Computed values

monoclinic Ca2SnSbO6 (space group P2_1/m); r2SCAN meta-GGA; D(EF) 0.093 per eV per atom
K2TlNpSe4 (space group P2/m); r2SCAN+rVV10; total DOS at the Fermi energy calculated with SOC 0.30 per eV per atom
rhombohedral CuGeAsSe (space group R3m); r2SCAN meta-GGA; G 32 GPa; Young's modulus E 82 GPa
junction between AlSb and Al0.625Ga0.375Sb grown on GaSb(001); HSE06+SOC; conduction band discontinuity ΔEc (positive if higher in the second layer) 0.019 eV; valence band discontinuity ΔEv (positive if higher in the first layer) -0.173 eV; calculated bandgap of the first layer 1.456 eV; calculated bandgap of the second layer 1.302 eV
Fe3RhAl4 (space group P4/mmm); r2SCAN meta-GGA; highest spin moment in any atom-centred sphere 2.24 μB
Nb5ZnSb2 (space group I4/mcm); r2SCAN meta-GGA; magnitude of the Sb quadrupole coupling constant 177 MHz; highest nuclear quadrupole resonance frequency of antimony 52.2 MHz
orthorhombic Sc5Co (space group Cmcm), double counting: fixed, bands: r2scan, kelvin: 600; r2SCAN+DMFT at 600 K with a fixed double counting; spectral weight on magnetic ions normalised to the total at the poorer edge of the DMFT energy gap, assigned 0 if there is no gap or a broad band sets it 0.00 %
orthorhombic NiCu5Ge2 (space group Pbam); r2SCAN meta-GGA; reflectance (λ = 450 nm) 47 %; reflectance (λ = 550 nm) 63 %; reflectance (λ = 633 nm) 70 %; reflectance (λ = 650 nm) 72 %
MnP-type FeAs (space group Pnma); r2SCAN meta-GGA; √⟨u_a²⟩ of Fe at 298 K 0.060 angstrom; rms displacement of Fe along the b axis at 298 K 0.072 angstrom; root-mean-square displacement of iron along the c axis at 298 K 0.068 angstrom; √⟨u_a²⟩ of As at 298 K 0.065 angstrom; rms displacement of As along the b axis at 298 K 0.064 angstrom; root-mean-square displacement of arsenic along the c axis at 298 K 0.063 angstrom
chalcopyrite CuAlSe2; r2SCAN meta-GGA; mass-specific heat capacity at 300 K 0.373 J/(g K)
orthorhombic Hf2Pt3 (space group Cmcm); r2SCAN meta-GGA; lightness (L*) 67; a* value -3; CIE 1976 b* coordinate -3; C*ab 4
monoclinic Ni5O8 (space group P2/m); r2SCAN+U; G 58 GPa; Young's modulus E 141 GPa
(311) D03 LaMg3 surface; r2SCAN meta-GGA; surface energy σ 0.95 J m-2
cubic Sc2GeSe4 (space group Fd-3m); HSE06+SOC; relaxation-time-normalized electrical conductivity of the undoped crystal at 600 K 0.00030 ×10¹⁸ per Ω m s; relaxation-time-normalized electrical conductivity of the undoped crystal at 900 K 0.024 ×10¹⁸ per Ω m s
MoF4 (space group P1); r2SCAN+U+rVV10; valence band DOS mass 8.2 m₀; valence band effective density of states Nv at 300 K 5.8e+20 cm⁻³; energy separation to the next valence band of the same spin 0.32 eV
monoclinic Y4MgSe7 (space group Cm), hole carriers; HSE06+SOC; Seebeck coefficient S at T = 300 K and doping concentration 1e+18 cm⁻³ 441 μV/K; Seebeck coefficient S at T = 300 K and doping concentration 1e+19 cm⁻³ 249 μV/K; Seebeck coefficient S at T = 300 K and doping concentration 1e+20 cm⁻³ 92 μV/K; Seebeck coefficient S at T = 300 K and doping concentration 1e+21 cm⁻³ 28 μV/K
orthorhombic Ni3OF5 (space group Amm2); HSE06 hybrid DFT; calculated minimum direct band gap 2.60 eV
monoclinic Ba3Ti2MoO9 (space group C2/m); r2SCAN+U; magnitude of the Mo quadrupole coupling constant 4.34 MHz; highest nuclear quadrupole resonance frequency of molybdenum 1.30 MHz
orthorhombic BaSCl (space group Immm); r2SCAN+rVV10; convex hull distance ΔE_hull 36 meV atom⁻¹; cohesive energy 4.53 eV/atom; volumetric mass density 3.55 g/cm³
orthorhombic Sr3C3H2 (space group Cmcm); r2SCAN meta-GGA; average Bader volume of Sr 20.1 Å³; average Bader volume of C 17.4 Å³; average Bader volume of H 17.2 Å³
tetragonal LaNi2Ge2 (space group P4/nmm); r2SCAN meta-GGA; ε1 at 633 nm 0.62; imaginary dielectric function ε2(633 nm) 13
orthorhombic ZrTi5Ga2O2 (space group Amm2); r2SCAN meta-GGA; volume 14.0 Å³/atom
InGaN2 (010) [Pmc2_1] [wurtzite (10-10)]/Si (100) [Fd-3m] heterostructure, fit 2; r2SCAN+rVV10 with HSE06 band edges; valence band discontinuity ΔEv (positive if higher in the film) -1.10 eV; conduction band discontinuity ΔEc (positive if higher in the film) -0.626 eV
orthorhombic PtSnS (space group Pca2_1); r2SCAN meta-GGA; highest longitudinal-optic (LO) polar mode frequency 330 cm-1
monoclinic Y4AgTe2Se (space group P2/m); r2SCAN+rVV10; B0 67 GPa
monoclinic HfO2 (space group P2_1/c), Ba_Hf–Si_Hf pair; PBE0 (remark: the host may rearrange around Ba_Hf–Si_Hf(0)); (-2/0) defect level above the top of the valence band 2.29 eV
(010) arsenopyrite-type FeSbS surface, no spin; r2SCAN meta-GGA; VBM depth below vacuum 4.80 eV
monoclinic LiCoF4 (space group P2_1/c); r2SCAN+U; maximum phonon frequency 667 cm-1; ωLO,max at Γ 667 cm-1; average phonon frequency 302 cm-1; first-moment Debye temperature 578 K; maximum phonon gap width Δω_max 0 cm-1; zero-point energy 56.1 meV atom⁻¹
orthorhombic Ga2AlN3 (space group Imm2); r2SCAN+D4; net spin moment 0.00 μ_B/atom
In2SnSiP4 (space group Fmm2), at 300 K; r2SCAN meta-GGA (remark: metallic, and in good metals electrons carry most of the heat; the lattice part leaves out scattering by electrons, so may be too high); lattice thermal conductivity κL in the a direction 9.1 W/m-K; lattice thermal conductivity along the b axis 8.7 W/m-K; lattice thermal conductivity κl in the c direction 6.9 W/m-K
CuV3O8 (space group P-1), at 300 K; r2SCAN meta-GGA; frequency below which phonons contribute 50% of κL in 100 nm grains 84 cm-1; frequency below which phonons contribute 90% of κL in 100 nm grains 269 cm-1
tetragonal MgRu2O6 (space group P4_2/mnm), V_O^0 defect, site 8j at 0.3 0.3 0.33, O-rich; r2SCAN meta-GGA; unrelaxed E_form 3.73 eV; variation of the total magnetic moment 2 μB